Calculated properties

Tb on Ca's site in CaGe2O5 [P-1] (in the growth that favours it most) was studied in r²SCAN with HSE06 band edges (remark: further charges may be stable), where its ΔH$_{f}$ (E$_{F}$ = E$_{VBM}$ + E$_{g}$/2) equals -0.62 eV.
Ca5In4Ga [P4/mmm] was studied in r2SCAN, where its real part ε$_{1}$ of the complex permittivity for 633 nm light equals -12 and its absorptive part ε$_{2}$ of the complex permittivity for 633 nm light equals 12.
ScZr$_{2}$Ir$_{3}$ [P4/mmm, no. 123] was studied in r2SCAN, where its plasma energy ħω_p equals 6.03 eV, its Fermi velocity v$_{F}$ (rms) equals 6.39 ×10⁵ m/s, its figure of merit ρ$_{0λ}$ equals 8.95 ×10⁻¹⁶ Ω m², its smallest principal plasma frequency equals 3.96 eV, its plasma frequency along the direction where it is highest equals 6.83 eV and its resistivity scaling figure of merit ρλ for the best axis equals 6.96 ×10⁻¹⁶ Ω m².
Within PBEsol, ZrNi4S4 [I-42m] (remark: without LO-TO splitting) is found to have a top zone-centre optical mode of 471 cm-1.
Within r²SCAN+rVV10, Ca$_{4}$AuBiO [I4mm, no. 107] is found to have an elastic tensor component C$_{11}$ of 95.4 GPa, an elastic tensor component C$_{12}$ of 31.0 GPa, an elastic tensor component C$_{13}$ of 32.4 GPa, an elastic tensor component C$_{33}$ of 62.7 GPa, an elastic tensor component C$_{44}$ of 15.6 GPa and an elastic tensor component C$_{66}$ of 36.5 GPa.
Within sX-LDA, Ga$_{2}$TeS [R3m, no. 160] (-2% uniaxial strain along [1-100]) is found to have a calculated VBM–CBM gap of 0.96 eV.
Within r2SCAN, Ti$_{6}$C$_{5}$O [C2/m, no. 12] is found to have a DOS at E$_{F}$ of 0.26 per eV per atom.
Within PBEsol, HP3-silicon(IV) sulfide (+1.6% biaxial strain in the (110) plane) is found to have a calculated lowest direct bandgap of 3.103 eV.
Within PET-OMat-S (machine-learned potential), TaRu$_{3}$Ge$_{2}$ [P4/mmm, no. 123] (+1.6% uniaxial strain along [001], other dimensions held) is found to have a lowest optical phonon frequency at Γ (imaginary shown as negative) of 48.39 cm-1.
Ba$_{3}$BiPd$_{2}$O$_{9}$ [C2/c, no. 15] was studied in r2SCAN, where its number of electrons in occupied 4d states per Pd atom equals 7.9, its band center ε_4d − E$_{F}$ of occupied Pd states equals -4.01 eV, its number of electrons in occupied 2p states per O atom equals 5.1 and its band center ε_2p − E$_{F}$ of occupied O states equals -2.91 eV.
Within r²SCAN+rVV10, Ac2CdN2Br2 [C2/m] is found to have a cell volume per atom of 25.1 Å³ per atom.
Within r²SCAN+rVV10, Mo0.25W0.75S2 on In2Se3-oct is found to have a binding energy between the layers of 15.7 meV Å⁻², a van der Waals gap of 3.41 Å and an interface dipole potential step of -0.131 eV.
the Zr$_{3}$GeO$_{8}$ (001) [I$\bar{4}$2m]/Si$_{2}$N$_{2}$O (110) [Cmc2$_{1}$] interface was studied in r²SCAN+rVV10, where its interfacial work of separation equals 2.69 J m⁻², its shortest distance across the interface equals 1.66 Å and its interfacial dipole energy equals -0.54 eV.
Within HSE06 + spin-orbit coupling, the interface of AlAsP (P content 93.75%) with AlGaP (Al content 6.25%) (substrate: AlAs$_{0.0625}$P$_{0.9375}$(001)) is found to have a conduction-band offset (Al$_{0.0625}$Ga$_{0.9375}$P minus AlAs$_{0.0625}$P$_{0.9375}$) of 0.469 eV, a valence-band offset (AlAs$_{0.0625}$P$_{0.9375}$ minus Al$_{0.0625}$Ga$_{0.9375}$P) of -0.547 eV, a calculated energy gap of AlAs$_{0.0625}$P$_{0.9375}$ of 2.207 eV and a calculated energy gap of Al$_{0.0625}$Ga$_{0.9375}$P of 2.129 eV.
Within r2SCAN, U$_{2}$Ru$_{3}$Be [R$\bar{3}$m, no. 166] is found to have a plasma energy ħω_p of 3.17 eV, a Fermi velocity v$_{F}$ (rms) of 2.45 ×10⁵ m/s, a figure of merit ρ$_{0λ}$ of 14.0 ×10⁻¹⁶ Ω m², a smallest principal plasma frequency of 2.70 eV, a plasma frequency along the direction where it is highest of 3.95 eV and a resistivity scaling figure of merit ρλ for the best axis of 9.44 ×10⁻¹⁶ Ω m².
Within r²SCAN+rVV10, Pr$_{4}$GeSbTe$_{2}$ [P2/m, no. 10] (remark: 4f moments left out) is found to have a net spin moment of 0.00 μB/atom.